Computed values

formula; symmetry; method; result
Mn6CoNi; P4/mmm; r²SCAN with spin–orbit coupling; "orbital moment μL of Co with magnetisation parallel to [110] 0.045 μ_B; orbital moment μL of Ni with magnetisation parallel to [110] 0.024 μ_B; orbital moment μL of Co with magnetisation parallel to [1 −1 0] 0.039 μ_B; orbital moment μL of Ni with magnetisation parallel to [1 −1 0] 0.011 μ_B"
WNiRh6; #12; r²SCAN with spin–orbit coupling; W orbital moment for magnetization along the b axis -0.003 μ_B
VTe2; C2/m; r²SCAN with spin–orbit coupling; V orbital moment for magnetization along the b axis -0.031 μ_B
NiAuSe2; #194; r²SCAN with spin–orbit coupling; "orbital moment per Ni atom (M ∥ c) 0.044 μ_B; local orbital moment on Ni for spin quantisation along the a axis 0.045 μ_B"
LiGaCr4Se8; #216; r²SCAN with spin–orbit coupling; local orbital moment on Cr for spin quantisation along the a axis -0.003 μ_B
CrMoF6; #148; r²SCAN with spin–orbit coupling; "orbital moment per Cr atom (M ∥ c) -0.025 μ_B; orbital moment per Mo atom (M ∥ c) -0.072 μ_B"
AgCoCr4Se8; #216; r²SCAN with spin–orbit coupling; "local orbital moment on Ag for spin quantisation along the a axis 0.005 μ_B; local orbital moment on Co for spin quantisation along the a axis 0.113 μ_B; local orbital moment on Cr for spin quantisation along the a axis -0.008 μ_B"
TiFeSi; P-62m; r²SCAN with spin–orbit coupling; orbital moment per Ti atom (M ∥ c) 0.000 μ_B
V2NiRh9; P4/mmm; r²SCAN with spin–orbit coupling; local orbital moment on Ni for spin quantisation along the a axis 0.064 μ_B
VMnRuZn; #216; r²SCAN with spin–orbit coupling; "local orbital moment on V for spin quantisation along the a axis -0.015 μ_B; local orbital moment on Mn for spin quantisation along the a axis 0.022 μ_B; local orbital moment on Ru for spin quantisation along the a axis 0.023 μ_B"
La2CoIr; Amm2; r²SCAN with spin–orbit coupling; "orbital moment per Co atom (M ∥ c) 0.080 μ_B; local orbital moment on Co for spin quantisation along the a axis 0.079 μ_B"
TaVRh2; #123; r²SCAN with spin–orbit coupling; "orbital moment per V atom (M ∥ c) -0.050 μ_B; V orbital moment for magnetization along the b axis -0.026 μ_B"
KScVCl6; #163; r²SCAN with spin–orbit coupling; "orbital moment per V atom (M ∥ c) -0.024 μ_B; orbital moment μL of V with magnetisation parallel to [1 −1 0] -0.024 μ_B"
Zr6CrSb2; #189; r²SCAN with spin–orbit coupling; Cr orbital moment for magnetization along the b axis -0.037 μ_B
Nb2Fe3Ni; P63/mmc; r²SCAN with spin–orbit coupling; "orbital moment per Nb atom (M ∥ c) -0.011 μ_B; local orbital moment on Nb for spin quantisation along the a axis -0.007 μ_B"
CrMnAs2; #164; r²SCAN with spin–orbit coupling; "orbital moment μL of Cr with magnetisation parallel to [4 −4 1] -0.013 μ_B; orbital moment μL of Mn with magnetisation parallel to [4 −4 1] 0.014 μ_B; orbital moment μL of As with magnetisation parallel to [4 −4 1] 0.003 μ_B; orbital moment μL of Cr with magnetisation parallel to [110] -0.013 μ_B; orbital moment μL of Mn with magnetisation parallel to [110] 0.015 μ_B; orbital moment μL of As with magnetisation parallel to [110] 0.003 μ_B"
CoNi12Ge3; #123; r²SCAN with spin–orbit coupling; "orbital moment per Co atom (M ∥ c) 0.075 μ_B; local orbital moment on Co for spin quantisation along the a axis 0.080 μ_B"
VPtSi; P63/mmc; r²SCAN with spin–orbit coupling; "orbital moment per V atom (M ∥ c) 0.017 μ_B; local orbital moment on V for spin quantisation along the a axis -0.012 μ_B"
NbCoRuAl; #216; r²SCAN with spin–orbit coupling; "orbital moment per Co atom (M ∥ c) 0.044 μ_B; orbital moment per Ru atom (M ∥ c) 0.004 μ_B; local orbital moment on Co for spin quantisation along the a axis 0.041 μ_B; local orbital moment on Ru for spin quantisation along the a axis 0.004 μ_B"
CoMn2S4; C2/m; r²SCAN with spin–orbit coupling; Co orbital moment for magnetization along the b axis 0.089 μ_B
NbCo2Zn; #225; r²SCAN with spin–orbit coupling; "orbital moment per Co atom (M ∥ c) 0.049 μ_B; local orbital moment on Co for spin quantisation along the a axis 0.049 μ_B"
MnCoRuGe; #216; r²SCAN with spin–orbit coupling; "orbital moment μL of Ru with magnetisation parallel to [110] -0.003 μ_B; orbital moment μL of Ge with magnetisation parallel to [110] 0.000 μ_B"
TaCo; #62; r²SCAN with spin–orbit coupling; "Co orbital moment for magnetization along the b axis 0.071 μ_B; local orbital moment on Ta for spin quantisation along the a axis -0.005 μ_B; local orbital moment on Co for spin quantisation along the a axis 0.055 μ_B"
Y3Co7Ni2; #166; r²SCAN with spin–orbit coupling; "orbital moment per Ni atom (M ∥ c) 0.045 μ_B; local orbital moment on Ni for spin quantisation along the a axis 0.042 μ_B"